Simulation summary

Crystal, Symmetry, System, Functional, "QP gap E_g (G0W0/r2SCAN, with spin-orbit interaction) [eV]", Energy separation between spin-up and spin-down conduction band minima from single-shot GW on r2SCAN with SOC [eV], E(lowest empty d) − E_CBM (G₀W₀/r²SCAN + SOC) [eV]
cubic FeK2RbF6, Fm-3m, start: r²SCAN, spin-polarised G0W0@r²SCAN (with PBE+U's spin-orbit coupling added), 6.79, 0.94, 0.00